DFT results

Nd<sub>3</sub>Gd(BO<sub>3</sub>)<sub>4</sub> (space group P1); r2SCAN, quasi-harmonic to first order, at constant pressure, with the electrons' part, if any; heat capacity at constant pressure at 300 K by r2SCAN: 332 J/(mol K)
MgCN<sub>2</sub> (space group R-3m); GGA-PBEsol; lowest optical phonon at the zone centre (negative if imaginary): 257.2 cm⁻¹; thermal expansion coefficient across the c axis at 300 K: 14.73 10⁻⁶/K; heat capacity at constant pressure at 300 K: 65.64 J/(mol K); entropy at 298.15 K: 57.20 J/(mol K)
HfTi<sub>2</sub>C (space group Cmmm); PET-MAD, quasi-harmonic to first order, at constant pressure (on a structure that the potential relaxed and DFT didn't); heat capacity at constant pressure at 300 K by a learned potential: 82.8 J/(mol K)
Li2SiTeO6 (space group C2); PBEsol, harmonic, at constant volume; harmonic heat capacity at 298 K by PBEsol: 169 J/(mol K)
HfTe (space group P-6m2), element: Te; PBEsol, harmonic, at constant volume; harmonic heat capacity at 298 K by PBEsol: 48.0 J/(mol K)
rock-salt ScN, pressurized to 3 GPa; PET-OMAD-S (machine-learned potential); mean linear thermal expansion coefficient at 300 K: 7.930 10⁻⁶/K; mean Grüneisen parameter at 300 K: 1.732; heat capacity at constant pressure at 300 K: 37.40 J/(mol K); entropy at 298.15 K: 28.72 J/(mol K); vs experimental value: ScN (Fm-3m) at ambient pressure: heat capacity = 37.1 J/(mol K) (298.15 K), standard entropy = 7.1 cal/(mol K) (298 K); ScN (face-centred cubic, Fm-3m) at ambient pressure: linear thermal expansion coefficient = 8.4 10⁻⁶/K (293 to 1343 K)
CaTiO3 (space group R-3); GGA-PBEsol; lowest optical phonon at the zone centre (negative if imaginary): 187.3 cm⁻¹; mean linear thermal expansion coefficient at 300 K: 7.049 10⁻⁶/K; mean Grüneisen parameter at 300 K: 1.144; heat capacity at constant pressure at 300 K: 96.70 J/(mol K); entropy at 298.15 K: 89.55 J/(mol K); vs experimental value: CaTiO3 (Pnma): linear thermal expansion coefficient = 14.1 10⁻⁶/K (mean), heat capacity = 97.69 J/(mol K) (298 K); CaTiO3 (orthorhombic perovskite, Pnma): Grüneisen parameter = 1.7 (293 K); CaTiO3 (perovskite, Pnma): standard entropy = 22.4 cal/(mol K) (298.15 K)
L10 NiCu; PET-OMAD-S (machine-learned potential); lowest optical phonon at the zone centre (negative if imaginary): 193.3 cm⁻¹; mean linear thermal expansion coefficient at 300 K: 14.11 10⁻⁶/K; mean Grüneisen parameter at 300 K: 2.254; heat capacity at constant pressure at 300 K: 47.50 J/(mol K); entropy at 298.15 K: 57.60 J/(mol K); vs experimental value: Cu0.5Ni0.5 (alloy, Fm-3m): heat capacity = 24 J/(mol K) (nominal 50/50 alloy)
AgBiGe<sub>3</sub>Te<sub>5</sub> (space group R3m), temperature: 600; PET-OMat, anharmonic (SCPH), on a structure that the potential relaxed and DFT didn't; vibrational free energy at 600 K by SCPH in a learned potential: -265.1 meV per atom; vibrational entropy at 600 K by SCPH in a learned potential: 676 J/(mol K)
CuAuBr<sub>4</sub> (space group P4<sub>2</sub>/m); PET-MAD, harmonic (on a structure that the potential relaxed and DFT didn't); ratio of the lowest phonon gap's upper edge to its lower (1 if there is no gap) by a learned potential: 1.3; zero-point energy by a learned potential: 21.2 meV per atom; vibrational entropy at 298 K by a learned potential: 276.6 J/(mol K); harmonic heat capacity at 298 K by a learned potential: 144.6 J/(mol K)
wurtzite ZnS, B4-type starting model; PET-OMAD-S (machine-learned potential); entropy at 298.15 K: 58.72 J/(mol K); vs experimental value: ZnS (phase not stated): standard entropy = 57.74 J/(mol K) (298 K)
YCuS<sub>2</sub> (space group P2<sub>1</sub>/c); a learned potential, harmonic, at constant volume, on a structure that the potential relaxed and DFT didn't; harmonic heat capacity at 298 K by a learned potential: 91.6 J/(mol K)
TiTaC<sub>2</sub> (space group R-3m); GGA-PBEsol; lowest optical phonon at the zone centre (negative if imaginary): 191.6 cm⁻¹; mean linear thermal expansion coefficient at 300 K: 5.275 10⁻⁶/K; thermal expansion coefficient across the c axis at 300 K: 5.039 10⁻⁶/K; thermal expansion coefficient along the c axis at 300 K: 5.747 10⁻⁶/K; mean Grüneisen parameter at 300 K: 1.683; heat capacity at constant pressure at 300 K: 72.12 J/(mol K)
Rh4SnB2 (space group I4/mcm), element: Sn; PET-MAD, harmonic, at constant volume, on a structure that the potential relaxed and DFT didn't; harmonic heat capacity at 298 K by a learned potential: 149.1 J/(mol K)
L12 Ag<sub>3</sub>Mg (space group Pm-3m); PET-OMAD-S (machine-learned potential); lowest optical phonon at the zone centre (negative if imaginary): 107.8 cm⁻¹; mean linear thermal expansion coefficient at 300 K: 19.70 10⁻⁶/K; mean Grüneisen parameter at 300 K: 2.248; heat capacity at constant pressure at 300 K: 99.64 J/(mol K); entropy at 298.15 K: 154.96 J/(mol K)
Ru<sub>2</sub>ZrIn (space group Fm-3m); PBEsol, harmonic, at constant volume; harmonic heat capacity at 298 K by PBEsol: 94.8 J/(mol K)
ilmenite-type NiMnO<sub>3</sub>; harmonic phonons (r2SCAN+U, with PBEsol+U's Born charges); ratio of the lowest phonon gap's upper edge to its lower (1 if there is no gap) by r2SCAN+U: 1.1; zero-point energy by r2SCAN+U: 76.7 meV per atom; vibrational entropy at 298 K by r2SCAN+U: 73.0 J/(mol K); harmonic heat capacity at 298 K by r2SCAN+U: 89.0 J/(mol K)
In (space group Cmce); GGA-PBEsol; mean linear thermal expansion coefficient at 300 K: 21.01 10⁻⁶/K; mean Grüneisen parameter at 300 K: 1.683; heat capacity at constant pressure at 300 K: 25.50 J/(mol K); entropy at 298.15 K: 51.76 J/(mol K); vs experimental value: In (I4/mmm): Grüneisen parameter = 2.37, heat capacity = 27.4 J/(mol K) (300 K), standard entropy = 13.8 cal/(mol K) (298 K); In (tetragonal, I4/mmm): linear thermal expansion coefficient = 33 10⁻⁶/K (mean value)
LiCd2BrCl4 (space group R3m); a learned potential, harmonic, at constant volume, on a structure that the potential relaxed and DFT didn't; harmonic heat capacity at 298 K by a learned potential: 186.4 J/(mol K)
L12-ordered AgAu<sub>3</sub>; PET-OMAD-S (machine-learned potential); mean linear thermal expansion coefficient at 300 K: 15.99 10⁻⁶/K; mean Grüneisen parameter at 300 K: 2.891; heat capacity at constant pressure at 300 K: 101.88 J/(mol K); entropy at 298.15 K: 184.24 J/(mol K)
TiNb<sub>2</sub>Ge<sub>2</sub> (space group P4/mbm), element: Ge; a learned potential, harmonic, at constant volume, on a structure that the potential relaxed and DFT didn't; harmonic heat capacity at 298 K by a learned potential: 114.0 J/(mol K)
NiV<sub>3</sub>S<sub>6</sub> (space group P1), double counting: fixed, kelvin: 600; PBEsol+DMFT at 600 K with a fixed double counting; magnetic ions' share of the states at the poorer edge of the gap by DMFT, taken as 0 if there is no gap or a wide band sets it: 0.0 %; electronic heat capacity coefficient by DMFT: 49 mJ/(mol K²)
rock-salt SrO (space group Fm-3m), at 3 GPa; PET-OMAD-S (machine-learned potential); mean linear thermal expansion coefficient at 300 K: 12.34 10⁻⁶/K; mean Grüneisen parameter at 300 K: 1.637; heat capacity at constant pressure at 300 K: 45.58 J/(mol K); entropy at 298.15 K: 54.30 J/(mol K); vs experimental value: SrO (Fm-3m) at ambient pressure: heat capacity = 45 J/(mol K) (298 K), standard entropy = 54.9 J/(mol K) (298 K); SrO (NaCl type, Fm-3m) at ambient pressure: linear thermal expansion coefficient = 13.5 10⁻⁶/K; SrO (rock salt, Fm-3m) at ambient pressure: Grüneisen parameter = 1.733 (296 K, thermodynamic, from expansion, bulk modulus and heat capacity)
YNi<sub>2</sub>Ir<sub>3</sub> (space group P6/mmm), element: Y; a learned potential, harmonic, on a structure that the potential relaxed and DFT didn't; ratio of the lowest phonon gap's upper edge to its lower (1 if there is no gap) by a learned potential: 1.16; zero-point energy by a learned potential: 29.2 meV per atom; vibrational entropy at 298 K by a learned potential: 214.2 J/(mol K); mean frequency of Y's vibrations by a learned potential: 123 cm⁻¹; root-mean-square displacement of Y along one axis at 298 K by a learned potential: 0.085 Å